DFT results

Within r2SCAN+rVV10, a-(SiO$_{2}$)$_{0.466}$(Al$_{2}$O$_{3}$)$_{0.227}$(CaO)$_{0.307}$ (remark: a learned potential made the glass) is found to have a Cahill-Pohl minimum thermal conductivity at 300 K of 1.1 W/(m K), a Cahill-Pohl minimum thermal conductivity at high temperature of 1.3 W/(m K), a longitudinal speed of sound of 6.10 km/s and a transverse speed of sound of 3.46 km/s.
Within r2SCAN+rVV10, a-SnO$_{2}$–ZnO (59 mol% SnO$_{2}$, 41 mol% ZnO) (remark: a learned potential made the glass) is found to have a Cahill-Pohl minimum thermal conductivity at 300 K of 0.98 W/(m K), a Cahill-Pohl minimum thermal conductivity at high temperature of 1.1 W/(m K), a longitudinal speed of sound of 5.28 km/s and a transverse speed of sound of 2.70 km/s.